First-principles data

| compound | symmetry | theory | remark | result |
|---|---|---|---|---|
| Ba2SO | Pmma | WC | - | volume of the unit cell (8 atoms) 203.2 Å³ |
| Ba6 Pd3 Rh1 | No. 14 | r2SCAN | - | conventional cell volume (Z = 2) 739.0 Å³ |
| LuSc2N | P63/mmc | r2SCAN | - | unit cell volume (8 atoms) 151.3 Å³ |
| Ac1 Ni2 | No. 191 | PBE | - | volume of the unit cell (3 atoms) 62.67 Å³ |
| Ca1 La2 Pd3 | No. 123 | PBEsol | - | unit cell volume 137.5 Å³; number of formula units Z 1; volume per atom 22.92 Å³ |
| kesterite Cu2ZnGeS4 | I-4 | r2SCAN | - | volume of the conventional unit cell (16 atoms) 296.5 Å³ |
| In2 Mg6 O1 | No. 123 | r2SCAN | - | volume of the conventional unit cell 171.5 Å³; number of atoms in the cell 9; volume per atom 19.06 Å³ |
| Cl1 F1 Li2 | No. 123 | r2SCAN | - | unit cell volume (Z = 1) 51.43 Å³ |
| Mo2 N6 Pd2 Ta5 | No. 160 | r2SCAN+rVV10 | - | unit-cell volume (hexagonal axes, 45 atoms) 518.9 Å³ |
| ordered HgSnS1.5Te0.5 | No. 99 | PET-OMat-S (machine-learned potential) | - | volume of the unit cell 208.2 Å³; number of atoms in the cell 8 |
| C14 TiCr2 | - | PBEsol | - | volume of the unit cell 155.9 Å³; number of formula units Z 4 |
| epsilon-tetramanganese nitride | - | PBE | doubtful | unit cell volume 52.29 Å³; number of formula units Z 1 |